| Formula | Case | Theory | E_f (unrelaxed) [eV] | Total magnetic moment change ΔM [μB] |
|---|---|---|---|---|
| rutile ZnF2 | neutral Zn vacancy (V_Zn), Zn-rich growth conditions | r2SCAN | 9.70 | 2 |